Simulation summary

Sn5Co4 (space group P21/m) | r²SCAN | unit cell volume 320.9 Å³ | number of formula units Z 2